rock-salt CV was studied in SCAN, where its cell volume V equals 70.49 Å³, its number of atoms in the cell equals 8 and its volume per atom equals 8.811 Å³. BaS3Ti in P63/mmc was studied in PET-OMat-S (machine-learned potential), where its unit cell volume equals 233.8 Å³ and its number of formula units Z equals 2. Within GGA-PBE, HfMnNi2O6 in R3 (remark: not the ground state) is found to have a cell volume V (hexagonal axes, Z = 3) of 308.0 Å³. β-MoSi2 in P6222 was studied in PW91, where its volume of the conventional unit cell equals 123.2 Å³ and its number of formula units Z equals 3. AlBa2OSr in P4/mmm was studied in HISS, where its unit cell volume equals 155.2 Å³, its number of formula units Z equals 1 and its volume per atom equals 31.03 Å³. Within r2SCANh, CaGa2O4 in Pna21 is found to have a unit cell volume (56 atoms) of 725.2 Å³ and a volume per atom of 12.95 Å³. CSiTaV in P-3m1 was studied in rMS-RPBEl, where its unit-cell volume (Z = 2) equals 100.2 Å³ and its volume per atom equals 12.53 Å³. Within LDA, KO in Cmce is found to have a unit cell volume (16 atoms) of 277.4 Å³. Within HISS, NSnTi2 in R-3m is found to have a cell volume V (hexagonal axes) of 172.5 Å³ and a number of formula units Z of 3. BeCdS4Zn2 in P-42m was studied in PET-OMAD-S+D3(BJ) (machine-learned potential), where its unit cell volume equals 148.2 Å³ and its number of atoms in the cell equals 8. alpha-quartz O2Si was studied in Vashishta (force field), where its conventional cell volume (Z = 3) equals 113.2 Å³. Within optPBE-vdW, HfTiNi2Si2 in Amm2 is found to have a cell volume V of 177.7 Å³, a number of formula units Z of 2 and a volume per atom of 14.81 Å³. Within r²SCAN, Mg4O9Sb2 in P-3c1 is found to have a volume of the conventional unit cell (30 atoms) of 322.2 Å³. BrO2Ta in Cmcm was studied in r²SCAN, where its cell volume V (Z = 4) equals 284.3 Å³. Mo3V in Fm-3m was studied in GGA-PBEsol, where its cell volume V (Z = 4) equals 235.5 Å³ and its volume per atom equals 14.72 Å³. Mg24CdZn7S32 in P-43m was studied in r2SCANh, where its conventional cell volume (Z = 1) equals 1409 Å³.